{"compound": "GeSbSe", "space_group": "Pnna", "method": "HSE06+D3", "total magnetic moment [μB per formula unit]": 0.00}
{"compound": "La3NTe", "space_group": "Cmcm", "method": "DFT-PBEsol", "total magnetic moment [μB per formula unit]": 0.00}
{"compound": "Rh₂Pd₁₃", "space_group": "P-1, #2", "method": "HISS", "total magnetic moment [μB per formula unit]": 8.90}
{"compound": "LiMnSbO", "space_group": "Pmma, #51", "method": "DFT (r2SCAN)", "total magnetic moment [μB per formula unit]": 0.00}